Simulation summary

HSE06 gives Li2CaLaF8 in I-4 a calculated gap of one spin of 10.30 eV. r²SCAN gives NiRuSe4 in P21/c a formation energy of -0.4 eV/atom.